First-principles data

With r2SCAN+U+rVV10, we obtain for MnNbI<sub>6</sub> in R3, rhombohedral a unit cell volume (hexagonal axes) of 881.8 Å³ and a number of atoms in the cell of 24.

Calculations on TlCu<sub>2</sub>NbS<sub>4</sub> in Ama2, orthorhombic with r2SCAN+SOC yield a unit cell volume of 750.4 Å³ and a number of formula units Z of 4.

With r2SCAN+D3(BJ), we obtain for CsNaZnO<sub>2</sub> in C2/c, monoclinic a unit cell volume (Z = 4) of 324.8 Å³.

Calculations on ZnCdSeTe in Pmm2, orthorhombic with PBE+D4 yield a unit cell volume (12 atoms) of 344.6 Å³.

Calculations on LiCa<sub>3</sub>PtO<sub>6</sub> in R-3c, rhombohedral with DFT-r2SCAN yield a unit cell volume (hexagonal axes) of 790.7 Å³, a number of atoms in the cell of 66 and a volume per atom of 11.98 Å³.

Calculations on InGa<sub>3</sub>Al<sub>2</sub>P<sub>6</sub> in C222, orthorhombic with DFT-r2SCAN yield a unit cell volume (24 atoms) of 508.6 Å³.

With HSE06+D3, we obtain for CsBiGeS4 in P21/c a unit cell volume (28 atoms) of 759.6 Å³ and a volume per atom of 27.13 Å³.

Calculations on zinc-blende BAs with HSEsol yield a unit cell volume (Z = 4) of 107.0 Å³ and a volume per atom of 13.37 Å³.

Calculations on Cu<sub>3</sub>AuInSn in P3m1, trigonal with SevenNet-l3i5 (machine-learned potential) yield a unit cell volume (Z = 1) of 99.87 Å³.

Calculations on Ra<sub>2</sub>TaMoO<sub>6</sub> in Fm-3m, cubic with r2SCAN+U yield a unit cell volume of 576.8 Å³ and a number of atoms in the cell of 40.

Calculations on Co<sub>2</sub>Ti<sub>3</sub>Ge<sub>4</sub> in C2/m, monoclinic with DFT-r2SCAN yield a unit cell volume of 262.8 Å³ and a number of formula units Z of 2.

Calculations on In<sub>3</sub>GaAsSb<sub>3</sub> in R3m, rhombohedral with DFT-PBEsol yield a unit cell volume (hexagonal axes) of 756.3 Å³ and a number of formula units Z of 3.

With DFT-r2SCAN, we obtain for CaPtSi<sub>3</sub> in I4mm, tetragonal a unit cell volume (10 atoms) of 175.7 Å³ and a volume per atom of 17.57 Å³.

With DFT-r2SCAN, we obtain for AgHfZrPd in P4mm, tetragonal a unit cell volume (Z = 1) of 75.91 Å³.

With DFT-HSE06, we obtain for CuFeO3 in R-3 a unit cell volume (hexagonal axes, 30 atoms) of 290.4 Å³ and a volume per atom of 9.680 Å³.

With DFT-HSE06, we obtain for Hg<sub>2</sub>Zn<sub>2</sub>Se<sub>3</sub>Te in C2, monoclinic a unit cell volume (16 atoms) of 439.6 Å³.